First-principles data

Li2MnSbSe4 in P2/m
functional: r²SCAN
magnetic moment: 4.2 μB/formula unit

sodium manganese dioxide (NaMnO2) in P-1
functional: PBE+U
magnetic moment: 0.00 μB/formula unit